Computed values

| Compound | Symmetry | System | Functional | Remark | Formation energy E_f of the defect with charge +1 for a Fermi level at the top of the valence band [eV] | Formation energy E_f of the defect with charge 0 for a Fermi level at the top of the valence band [eV] | Formation energy E_f of the defect with charge -1 for a Fermi level at the top of the valence band [eV] |
|---|---|---|---|---|---|---|---|
| ordered Ga0.875Al0.125As | F-43m, cubic | silicon incorporated on the aluminum sublattice (Si_Al), in the growth that favours it most | r²SCAN with HSE06 band edges | further charges may be stable | -0.40 | 1.05 | 3.23 |